First-principles data

According to r²SCAN, Li₈GeO₆ (space group P6₃cm, hexagonal) (600 K) has a cubic anharmonicity of the forces at classical thermal amplitudes as a percentage of the harmonic term of 29, a percent of heat-carrying phonon scattering due to four-phonon processes of 8 and a 100 × κ_C/(κ_P + κ_C) of 29.

According to r²SCAN+rVV10, PtSe₂ (space group R3̄m, rhombohedral) (300 K) has a cubic anharmonicity of the forces at classical thermal amplitudes as a percentage of the harmonic term of 15, a percent of heat-carrying phonon scattering due to four-phonon processes of 7 and a 100 × κ_C/(κ_P + κ_C) of 0.00.

At the r²SCAN level, orthorhombic-I ZrO2 (space group Pbca) (at 300 K) shows a cubic anharmonicity of the forces at classical thermal amplitudes as a percentage of the harmonic term of 12, a percent of heat-carrying phonon scattering due to four-phonon processes of 4 and a 100 × κ_C/(κ_P + κ_C) of 7.

At the r²SCAN level, C49 TiSi₂ (space group Cmcm, orthorhombic) (300 K) shows a cubic anharmonicity of the forces at classical thermal amplitudes as a percentage of the harmonic term of 14, a percent of heat-carrying phonon scattering due to four-phonon processes of 9 and a 100 × κ_C/(κ_P + κ_C) of 1.

At the r²SCAN level, Cu2ZnSiSe4 (space group I-4) (at 300 K) shows a cubic anharmonicity of the forces at classical thermal amplitudes as a percentage of the harmonic term of 20, a percent of heat-carrying phonon scattering due to four-phonon processes of 14 and a 100 × κ_C/(κ_P + κ_C) of 2.

At the r²SCAN level, LiGaGeO₄ (space group R3̄, rhombohedral) (300 K) shows a cubic anharmonicity of the forces at classical thermal amplitudes as a percentage of the harmonic term of 16, a percent of heat-carrying phonon scattering due to four-phonon processes of 11 and a 100 × κ_C/(κ_P + κ_C) of 7.

At the r²SCAN level, BaSiO₃ (space group C2/c, monoclinic) (600 K) shows a cubic anharmonicity of the forces at classical thermal amplitudes as a percentage of the harmonic term of 20, a percent of heat-carrying phonon scattering due to four-phonon processes of 11 and a 100 × κ_C/(κ_P + κ_C) of 24.

At the r²SCAN level, tetragonal YOCl (space group P4/nmm, tetragonal) (300 K) shows a cubic anharmonicity of the forces at classical thermal amplitudes as a percentage of the harmonic term of 13, a percent of heat-carrying phonon scattering due to four-phonon processes of 12 and a 100 × κ_C/(κ_P + κ_C) of 3.

According to r²SCAN+U, InV(PO₄)₂ (space group C2/m, monoclinic) (300 K) has a cubic anharmonicity of the forces at classical thermal amplitudes as a percentage of the harmonic term of 13, a percent of heat-carrying phonon scattering due to four-phonon processes of 5 and a 100 × κ_C/(κ_P + κ_C) of 3.

At the r²SCAN level, AuSbO3 (space group C2/m) (at 600 K) shows a cubic anharmonicity of the forces at classical thermal amplitudes as a percentage of the harmonic term of 20, a percent of heat-carrying phonon scattering due to four-phonon processes of 24 and a 100 × κ_C/(κ_P + κ_C) of 3.

At the r²SCAN+rVV10 level, In2AsP (space group I-42d) (at 600 K) shows a cubic anharmonicity of the forces at classical thermal amplitudes as a percentage of the harmonic term of 25, a percent of heat-carrying phonon scattering due to four-phonon processes of 44 and a 100 × κ_C/(κ_P + κ_C) of 2.

At the r²SCAN+U+rVV10 level, low-temperature CrI₃ (300 K) shows a cubic anharmonicity of the forces at classical thermal amplitudes as a percentage of the harmonic term of 18, a percent of heat-carrying phonon scattering due to four-phonon processes of 8 and a 100 × κ_C/(κ_P + κ_C) of 2.

According to r²SCAN, anti-CdI2-type Ti2O (space group P-3m1) (at 600 K) has a cubic anharmonicity of the forces at classical thermal amplitudes as a percentage of the harmonic term of 20, a percent of heat-carrying phonon scattering due to four-phonon processes of 8 and a 100 × κ_C/(κ_P + κ_C) of 1.

According to r²SCAN, L12 Cu3Al (space group Pm-3m) (at 600 K) has a cubic anharmonicity of the forces at classical thermal amplitudes as a percentage of the harmonic term of 26, a percent of heat-carrying phonon scattering due to four-phonon processes of 20 and a 100 × κ_C/(κ_P + κ_C) of 6.

At the r²SCAN+U level, Cr(BF₄)₂ (space group C2/c, monoclinic) (300 K) shows a cubic anharmonicity of the forces at classical thermal amplitudes as a percentage of the harmonic term of 14.

According to r²SCAN, KScH₂As₂O₈ (space group C2/c, monoclinic) (300 K) has a cubic anharmonicity of the forces at classical thermal amplitudes as a percentage of the harmonic term of 17.

At the r²SCAN+rVV10 level, 1T-SnSe2 (space group P-3m1) (at 300 K) shows a cubic anharmonicity of the forces at classical thermal amplitudes as a percentage of the harmonic term of 17, a percent of heat-carrying phonon scattering due to four-phonon processes of 5 and a 100 × κ_C/(κ_P + κ_C) of 1.

At the r²SCAN level, InRuO₄ (space group P2₁/c, monoclinic) (300 K) shows a cubic anharmonicity of the forces at classical thermal amplitudes as a percentage of the harmonic term of 15, a percent of heat-carrying phonon scattering due to four-phonon processes of 5 and a 100 × κ_C/(κ_P + κ_C) of 2.

According to r²SCAN+rVV10, Ba₂MgGa₂As₄ (space group C2/m, monoclinic) (300 K) has a cubic anharmonicity of the forces at classical thermal amplitudes as a percentage of the harmonic term of 21, a percent of heat-carrying phonon scattering due to four-phonon processes of 23 and a 100 × κ_C/(κ_P + κ_C) of 13.

According to r²SCAN+U, SrNiPuO₆ (space group C2/c, monoclinic) (300 K) has a cubic anharmonicity of the forces at classical thermal amplitudes as a percentage of the harmonic term of 15, a percent of heat-carrying phonon scattering due to four-phonon processes of 5 and a 100 × κ_C/(κ_P + κ_C) of 5.

According to r²SCAN+rVV10, In₂Te₅ (space group I4/m, tetragonal) (600 K) has a cubic anharmonicity of the forces at classical thermal amplitudes as a percentage of the harmonic term of 28, a percent of heat-carrying phonon scattering due to four-phonon processes of 19 and a 100 × κ_C/(κ_P + κ_C) of 6.

According to r²SCAN, orthorhombic SrH₂ (300 K) has a cubic anharmonicity of the forces at classical thermal amplitudes as a percentage of the harmonic term of 20, a percent of heat-carrying phonon scattering due to four-phonon processes of 8 and a 100 × κ_C/(κ_P + κ_C) of 2.

At the r²SCAN level, K₃B₆O₁₀Br (space group R3m, rhombohedral) (600 K) shows a cubic anharmonicity of the forces at classical thermal amplitudes as a percentage of the harmonic term of 17, a percent of heat-carrying phonon scattering due to four-phonon processes of 29 and a 100 × κ_C/(κ_P + κ_C) of 40.

At the r²SCAN level, La3LuBeS7 (space group P63) (at 300 K) shows a cubic anharmonicity of the forces at classical thermal amplitudes as a percentage of the harmonic term of 17, a percent of heat-carrying phonon scattering due to four-phonon processes of 5 and a 100 × κ_C/(κ_P + κ_C) of 11.